DFT results

trigonal Zn2Au2O5 [#164]
functional: PBE+D3(BJ)
cell volume V: 105.5 Å³
number of atoms in the cell: 9

orthorhombic chromium monoboride
functional: SevenNet-l3i5 (machine-learned potential)
conventional cell volume: 67.05 Å³
number of formula units Z: 4

monoclinic TaNbCN [#8]
functional: PET-MAD-S 1.6 (machine-learned potential)
unit cell volume: 89.51 Å³
number of atoms in the cell: 8

cubic Ba3MgO [#221]
functional: optB88-vdW
unit cell volume (5 atoms): 171.2 Å³

cubic NiCuBi [#225]
functional: r2SCAN+rVV10
volume of the unit cell (Z = 32): 1605 Å³
volume per atom: 16.72 Å³

MnN [F-43m]
functional: r²SCAN
volume of the conventional unit cell: 87.92 Å³
number of formula units Z: 4

triclinic K6B2AsP3 [#1]
functional: BEEF-vdW
conventional cell volume (12 atoms): 369.8 Å³
volume per atom: 30.81 Å³

monoclinic Sb6S4Te5 [#12]
functional: rVV10
cell volume: 904.6 Å³
number of formula units Z: 2
volume per atom: 30.15 Å³

orthorhombic ordered Cd0.75Zn0.25Te0.75S0.25 [#25]
functional: GGA-PBEsol
volume of the conventional unit cell (8 atoms): 238.7 Å³
volume per atom: 29.83 Å³

rhombohedral PdCu2Sn4 [#166]
functional: r²SCAN
volume of the unit cell (hexagonal axes, 21 atoms): 428.1 Å³

hexagonal CaNi4Ga6 [#187]
functional: OFR2
cell volume V: 158.5 Å³
number of atoms in the cell: 11

trigonal TiCrC [#156]
functional: optB88-vdW
unit cell volume: 33.67 Å³
number of formula units Z: 1
volume per atom: 11.22 Å³

BeVN2 [P63/mmc]
functional: GGA-PBEsol
unit-cell volume: 59.67 Å³
number of atoms in the cell: 8
volume per atom: 7.459 Å³

orthorhombic HfVMo [#74]
functional: r²SCAN
unit cell volume: 203.6 Å³
number of atoms in the cell: 12

monoclinic La2PdZn2 [#12]
functional: AM05
volume of the unit cell (10 atoms): 217.8 Å³

cubic KTaN2 [#227]
functional: PET-MAD-S 1.6+D3(BJ) (machine-learned potential)
conventional cell volume: 688.6 Å³
number of formula units Z: 8

monoclinic Fr2Au2P2Se6 [#12]
functional: r2SCAN+rVV10
unit cell volume (Z = 2): 739.2 Å³

B2 ScRu [#221]
functional: GGA-PBEsol
cell volume V: 31.82 Å³
number of atoms in the cell: 2

Ag2RhHfO5 [P21/m]
functional: r²SCAN
unit cell volume (18 atoms): 236.9 Å³

hexagonal Be10HfZr [#191]
functional: PET-OMAD-S (machine-learned potential)
unit cell volume: 121.8 Å³
number of formula units Z: 1
volume per atom: 10.15 Å³

triclinic Li3La3W2O12 [#1]
functional: r²SCAN
conventional cell volume: 245.2 Å³
number of atoms in the cell: 20

rhombohedral Li2Si [#166]
functional: r2SCAN+rVV10
cell volume V (hexagonal axes, 18 atoms): 300.2 Å³

monoclinic ordered Cu2Sn0.5Ge0.5S3 [#8]
functional: HSE12
volume of the conventional unit cell: 467.2 Å³
number of atoms in the cell: 24
volume per atom: 19.46 Å³

orthorhombic IrCuAl2 [#67]
functional: GGA-PBEsol
cell volume: 212.1 Å³
number of formula units Z: 4